DFT results

A sheet of GeSb2S2Te2 (space group R3m) (thickness 1 layer) was studied in DFT (LDA) (remark: doubtful), where its surface ionization energy equals 6.3 eV.
Within HSE06@PBE, a sheet of BiTeI (in-plane ε_xx = ε_yy = -0.75%) (remark: doubtful) is found to have an ionization energy of 5.9 eV.
A sheet of As4Se4BrClI2 (+2.25% uniaxial strain along a shortest lattice vector) was studied in DFT-PBEsol, where its ionization energy equals 5.4 eV.
Within PBE+D3, the (11-20) surface of SbBN2 (space group R3m) (4.3 Å film) (remark: doubtful: the cells may differ in a second way, such as a distortion that only some of them made, so their differences needn't come from the stated change) is found to have a surface ionization energy of 3.9 eV.